compound	space group	system	method	remark	calculated electronic band gap [eV]	measured
Ra₂Sc₂O₅	Pbam	-	r2SCAN	-	2.98	-
Na₄SiGeO₆	Cm	superlattice with a 1 + 1 repeat	HSE06	-	5.18	-
Mg₄Pt₂GaGe	P6̄m2	-	r2SCAN	-	0.00	-
stannite Cu₂HgGeTe₄	-	-	HSE06	-	0.37	-
Sn₃Pt₂Te₁₀	P3̄m1	-	HSE06+D3(BJ)	-	0.00	-
Zr₄VSe₈	C2/m	-	HSE06	-	0.00	-
InSe (indium monoselenide)	I4/mmm	-	HSE06	-	0.13	InSe (γ, R3m): band gap 1.29 eV
CaHfN₂O₈	P3̄	-	TASK	-	4.92	-
La₂MgZnN	P4/mmm	under an applied pressure of 1.5 GPa	PBEsol	-	0.00	-
Rb₂YScSe₄	P2/m	-	HSE06	-	2.47	-
Na₂ThPuF₈	I4̄m2	-	HSE06	-	0.80	-
ScInAlN₃	P3m1	uniaxial strain ∥ [0001]: +1.2%	r2SCAN	-	1.28	-
LaCrMoO₆	P3̄1c	-	HSE06	-	2.68	-
RbCdInBr₆	P312	-	DD-RSH-CAM	-	5.56	-
Ga6SnTe10	C2	-	HSE06	-	1.25	-
AgCdGaTe₃	Cm	Cm site ordering, fraction of unlike pairs = 57%	HSE06	-	0.73	-
ScSb3Te6	C2/m	-	HSE06+D3	without spin-orbit coupling	0.48	-
SnHg₃Se₄	I4/mmm	-	PBEsol	-	0.00	-
YPd₂In	P6₃/mmc	under an applied pressure of 9 GPa	MN12-SX	-	0.00	-
AgInS₂ (AIS)	R3̄m	-	HSE06	-	0.91	AgInS2 (chalcopyrite, I-42d): band gap 1.9 eV (298 K, low-temperature form)
InGaSeS₂	Cmc2₁	-	HSE06	-	2.38	-
spinel LiV₂O₄	-	-	r²SCAN+U	-	0.00	-
Sr₂Y₂Au₂SeS₅	Pm	-	M08-SO	-	3.47	-
La₂IrGe	P2₁/m	-	r2SCAN	-	0.00	-